First-principles data

r2SCAN meta-GGA gives MgPd2In in Fm-3m a cell volume V of 265.3 Å³ and a number of formula units Z of 4.

r2SCAN meta-GGA gives BiSc6Se5 in C2/m a unit-cell volume (Z = 2) of 514.8 Å³ and a volume per atom of 21.45 Å³.

DFT (PBE) gives AlGa5As3Sb3 in P3m1, no. 156 a volume of the conventional unit cell of 322.1 Å³ and a number of formula units Z of 1.

r2SCAN+rVV10 predicts that the lithium lead actinium sulfide LiPbAcS3 in P21/m, no. 11 has a conventional cell volume (12 atoms) of 306.4 Å³ and a volume per atom of 25.53 Å³.

PBE+rVV10L predicts that the vanadium niobium carbide VNbC2 in P4/mmm, no. 123 has a cell volume V (4 atoms) of 41.29 Å³.

r2SCAN+rVV10 gives antifluorite potassium oxide a unit-cell volume of 252.7 Å³ and a number of atoms in the cell of 12.

PET-OMat-S (machine-learned potential) gives the gold iridium selenide AuIrSe2 in R-3m, no. 166 a unit-cell volume (hexagonal axes, 12 atoms) of 275.8 Å³.

SevenNet-0 (machine-learned potential) predicts that intermetallic Cr7Sn in I4/mmm, no. 139 (remark: doubtful: it relaxed to a cell whose proportions differ from the given one's by over 8%) has a unit cell volume (16 atoms) of 207.2 Å³.

r2SCAN meta-GGA gives intermetallic BaAu3Ga4 in P4/mmm, no. 123 a volume of the unit cell of 172.3 Å³ and a number of formula units Z of 1.

HSE06 hybrid DFT gives Rb2PdN2O4Cl2 in Cmce a cell volume V of 949.9 Å³ and a number of formula units Z of 4.

HSE06 hybrid DFT predicts that GaAl5N5As in P1, no. 1 has a cell volume (12 atoms) of 145.5 Å³.

r2SCAN+rVV10 gives the ruthenium osmium germanide RuOsGe3 in Pnc2, no. 30 a volume of the conventional unit cell (Z = 8) of 606.4 Å³.

DFT (PBE) gives the cobalt hafnium silicide Co2HfSi2 in I4/mmm, no. 139 a volume of the conventional unit cell of 134.6 Å³ and a number of atoms in the cell of 10.

SevenNet-0 (machine-learned potential) gives the strontium lutetium aluminum germanide SrLuAl4Ge4 in P2/m, no. 10 a unit cell volume (Z = 1) of 219.7 Å³.

PET-MAD-S 1.6 (machine-learned potential) predicts that Zn2BeCd3Se6 in P3m1 has a unit cell volume (12 atoms) of 296.9 Å³.

DFT (PBE) predicts that the indium gold oxide InAuO in Cmme, no. 67 has a unit-cell volume (12 atoms) of 259.1 Å³.

MACE-MPA-0 (machine-learned potential) gives InYSiGeO7 in P1, no. 1 a conventional cell volume (Z = 1) of 147.5 Å³ and a volume per atom of 13.41 Å³.

DFT (PBEsol) predicts that intermetallic Pd3Au3Sn2 in R-3m, no. 166 has a unit cell volume (hexagonal axes) of 411.5 Å³ and a number of atoms in the cell of 24.

HSE06 hybrid DFT gives the scandium gallium aluminum nitride Sc2GaAlN4 in P3m1, no. 156 a unit cell volume of 100.5 Å³ and a number of formula units Z of 1.

PET-OMAD-S (machine-learned potential) predicts that ScY2Ga2N5 in Imm2 has a unit cell volume of 287.1 Å³, a number of atoms in the cell of 20 and a volume per atom of 14.36 Å³.

r2SCAN meta-GGA gives the hafnium ruthenium palladium antimonide Hf2RuPdSb2 in I-42d, no. 122 a conventional cell volume of 499.7 Å³ and a number of atoms in the cell of 24.

rev-vdW-DF2 predicts that LuCo3 in R-3m has a volume of the unit cell (hexagonal axes, 36 atoms) of 493.6 Å³ and a volume per atom of 13.71 Å³.

r2SCAN+rVV10 gives FrCoP in C2/m a volume of the conventional unit cell (Z = 4) of 369.4 Å³.

MACE-MPA-0 (machine-learned potential) predicts that MgCo2AsP in I4mm has a conventional cell volume of 139.2 Å³ and a number of formula units Z of 2.